Simulation summary

Task: estimate the DFT (r2SCAN) result for Ba2LuH3O2 (Cccm).
Answer: unit cell volume (Z = 4) 532.8 Å³

Q: What does r²SCAN+D3(BJ)-ATM give for orthorhombic Ca2SiAl (Cmcm)?
A: The unit cell volume (Z = 4) is 365.9 Å³.

Task: estimate the DFT (PBEsol) result for tetragonal GeSi3 (P-4m2).
Answer: volume of the conventional unit cell 82.53 Å³ and number of formula units Z 1

Task: estimate the SevenNet-0 (machine-learned potential) result for tetragonal K2SbNbO6 (P4/mmm).
Answer: conventional cell volume (10 atoms) 132.7 Å³

Task: estimate the DFT (r2SCAN) result for hexagonal yttrium trihydroxide.
Answer: volume of the unit cell (14 atoms) 120.7 Å³

Q: What does DFT (r2SCAN) give for monoclinic Ag5Ga4Te9 (C2)?
A: The unit cell volume is 1106 Å³ and the number of atoms in the cell is 36.

Task: estimate the r²SCAN+rVV10 result for cubic Rb3TeF (Pm-3m).
Answer: unit cell volume (5 atoms) 163.6 Å³

Q: What does r²SCAN+U give for monoclinic Ni2V4O9 (Cc)?
A: The unit cell volume (60 atoms) is 592.2 Å³.

Q: What does HSE06+D3 give for alpha-dicobalt silicide?
A: The cell volume V is 124.8 Å³ and the number of formula units Z is 4.

Task: estimate the PET-OMat-S (machine-learned potential) result for tetragonal CoCu5 (P4/mmm).
Answer: cell volume (6 atoms) 69.90 Å³ and volume per atom 11.65 Å³

Task: estimate the PET-OMAD-S+D3(BJ) (machine-learned potential) result for 1T-hafnium(IV) sulfide (P-3m1).
Answer: unit cell volume 60.75 Å³ and number of atoms in the cell 3

Q: What does DFT (r2SCAN) give for tetragonal Tb2Ti2O5S2 (I4/mmm)?
A: The conventional cell volume (Z = 2) is 327.6 Å³.

Task: estimate the DFT (r2SCAN) result for triclinic KSb2(PO4)(SO4)2 (P-1).
Answer: cell volume V (Z = 2) 514.1 Å³

Q: What does DFT (r2SCAN) give for Nb (R-3m)?
A: The unit cell volume (hexagonal axes) is 166.7 Å³ and the number of atoms in the cell is 9.

Q: What does DFT (PBEsol) give for tetragonal Tl2BaCl4 (I4/mmm)?
A: The volume of the unit cell is 817.6 Å³, the number of atoms in the cell is 28 and the volume per atom is 29.20 Å³.

Task: estimate the hybrid DFT (HSE06) result for monoclinic CdBH5 (C2/c).
Answer: cell volume V (28 atoms) 293.4 Å³

Task: estimate the DFT (PBEsol) result for monoclinic Fe3Pd8 (C2/m).
Answer: conventional cell volume (Z = 2) 306.5 Å³

Q: What does r²SCAN+rVV10 give for triclinic CaI2·8H2O (P-1)?
A: The conventional cell volume (Z = 2) is 598.3 Å³.

Task: estimate the DFT (PBEsol) result for Ti (Fm-3m).
Answer: unit cell volume (4 atoms) 66.62 Å³ and volume per atom 16.66 Å³

Task: estimate the DFT (r2SCAN) result for tetragonal RaGaBO4 (I-4).
Answer: unit-cell volume 205.9 Å³ and number of atoms in the cell 14

Task: estimate the DFT (r2SCAN) result for α-NaFeO2-type SrHfN2.
Answer: volume of the unit cell (hexagonal axes) 170.7 Å³ and number of atoms in the cell 12

Q: What does DFT (r2SCAN) give for orthorhombic indium monoantimonide (InSb) (Cmcm)?
A: The cell volume V is 690.0 Å³ and the number of formula units Z is 12.

Q: What does r²SCAN+rVV10 give for tetragonal Cr4BC (P4/mbm)?
A: The unit cell volume is 215.3 Å³ and the number of formula units Z is 4.

Q: What does r²SCAN+rVV10 give for triclinic CuSe2Br6 (P-1)?
A: The conventional cell volume is 262.5 Å³, the number of formula units Z is 1 and the volume per atom is 29.17 Å³.